DFT results

formula	space group	method	atomic volume [Å3/atom]
LaAg2GaGe	P4/nmm	DFT (r2SCAN)	21